DFT results

## BeAl2SiN4 (#121)
r²SCAN results
frequency of the strongest IR mode: 727 cm^-1
integrated molar absorption coefficient of the strongest IR band: 3237 km/mol
total intensity of the IR-active modes: 8733 km/mol
max. polar LO freq.: 1013 cm^-1